DFT results

crystal, symmetry, functional, result
Ga3Al2Bi2Sb3, "C2, #5", PBEsol, cell volume 599.3 Å³; number of atoms in the cell 20
CuInSnS4, "Imma, #74", r2SCAN, cell volume (Z = 4) 582.4 Å³; volume per atom 20.80 Å³